DFT results

- YMgO(BO3) (space group Pnma): r²SCAN+SOC valence-band spin-splitting energy 0.00 meV, linear-in-k valence-band spin-splitting parameter 0.00 eV Å, spin splitting of the conduction band 0.00 meV, CB spin-splitting coefficient α 0.00 eV Å